Simulation summary

compound & symmetry & functional & result \\
\hline
LaPt2Ag3 & P6/mmm & PBEsol & cell volume (6 atoms) 115.8 Å³; volume per atom 19.30 Å³ \\
beta-Tm₂Si₂O₇ & - & PBE & cell volume (Z = 2) 284.2 Å³; volume per atom 12.92 Å³ \\
hexagonal GaP & - & PBEsol+D4 & cell volume 78.72 Å³; number of formula units Z 2; volume per atom 19.68 Å³ \\
tetragonal LiBiOI₂ & No. 129 & rev-vdW-DF2 & cell volume 254.8 Å³; number of atoms in the cell 10 \\
orthorhombic Ir₂InB & No. 63 & PBEsol & cell volume 217.7 Å³; number of formula units Z 4; volume per atom 13.61 Å³ \\
rhombohedral YCl & No. 166 & OFR2 & cell volume (hexagonal axes, Z = 6) 331.0 Å³ \\
orthorhombic NbMoCo & No. 46 & PBEsol & cell volume (12 atoms) 172.0 Å³ \\
trigonal AuInS₂ & No. 156 & PET-MAD-S 1.6 (machine-learned potential) & cell volume (Z = 1) 97.97 Å³; volume per atom 24.49 Å³ \\
rhombohedral InGaAl₂O₆ & No. 146 & PBE+D3(BJ) & cell volume (hexagonal axes) 300.4 Å³; number of formula units Z 3 \\
MgScIrPt & P4mm & PET-MAD-S 1.6 (machine-learned potential) & cell volume 64.22 Å³; number of atoms in the cell 4 \\
orthorhombic ZnCuSb₂ & No. 38 & PET-OMat-S (machine-learned potential) & cell volume (Z = 2) 182.1 Å³; volume per atom 22.77 Å³ \\
rhombohedral NaBiSSe & No. 160 & AM05 & cell volume (hexagonal axes, 12 atoms) 308.0 Å³ \\